Computed values

Ag$_3$MnF$_8$ [C222]
functional: r2SCAN+U
volume of the unit cell: 400.1 Å³
number of atoms in the cell: 24

MnFe$_2$Ge [P4/mmm]
functional: DFT-r2SCAN
volume of the unit cell (4 atoms): 49.55 Å³

Mn$_2$RuIr$_6$ [P$\bar{1}$]
functional: DFT-r2SCAN
volume of the unit cell: 125.2 Å³
number of formula units Z: 1

BaPb$_3$ [R$\bar{3}$m]
functional: DFT-PBEsol
volume of the unit cell (hexagonal axes, 36 atoms): 1168 Å³

RaCO$_3$ [Pmmn]
functional: r2SCAN+rVV10
volume of the unit cell (10 atoms): 140.2 Å³

Ir2MnSi [Fm-3m]
functional: DFT-PBE
volume of the unit cell: 218.6 Å³
number of atoms in the cell: 16

In4PN3 [Cm]
functional: PET-MAD-S 1.6 (machine-learned potential)
volume of the unit cell (Z = 2): 284.4 Å³

Hg$_2$AsCl [Pmma]
functional: r2SCAN+D4
volume of the unit cell: 469.1 Å³
number of atoms in the cell: 16

CuFeOTe [P4/nmm]
functional: rev-vdW-DF2
volume of the unit cell: 143.7 Å³
number of formula units Z: 2

CuVAl [I4mm]
functional: DFT-PBEsol
volume of the unit cell: 78.06 Å³
number of formula units Z: 2

Y$_2$Ag$_2$Te [P$\bar{6}$m2]
functional: DFT-PBEsol
volume of the unit cell: 127.7 Å³
number of formula units Z: 1

IrCu [P$\bar{6}$m2]
functional: DFT-PBEsol
volume of the unit cell: 26.08 Å³
number of formula units Z: 1
volume per atom: 13.04 Å³